Calculated properties

Ca3PrGe4 (Pmm2), gap: HSE06, wavelength: 365, period: 100, width: 30, height: 150 / r²SCAN, with independent particles / film n at 365 nm: 2.92 / k (film, λ = 365 nm): 2.59